r²SCAN+rVV10 shifted to the HSE06 gap run on C13H18N4O3 (C2/c) finished: refractive index at 589 nm (along b) = 1.61, refractive index at 589 nm (at 15° from c) = 1.74, refractive index at 589 nm (at 19° from a) = 1.81
r²SCAN shifted to the HSE06 gap run on Li3CuF7 (Cm) finished: refractive index at 589 nm (along b) = 1.56, refractive index at 589 nm (perpendicular to the ab plane) = 1.63, refractive index at 589 nm (along a) = 2.00
r²SCAN+U+rVV10 shifted to the HSE06 gap run on MnSr2Cl6 (No. 14) finished: refractive index at 589 nm (at 14° from a) = 1.78, refractive index at 589 nm (at 48° from c) = 1.79, refractive index at 589 nm (along b) = 1.80
r²SCAN shifted to the HSE06 gap run on HfZrPd2Sn2 (Pm) finished: refractive index at 589 nm (perpendicular to the ab plane) = 4.75, refractive index at 589 nm (along b) = 4.77, refractive index at 589 nm (along a) = 4.80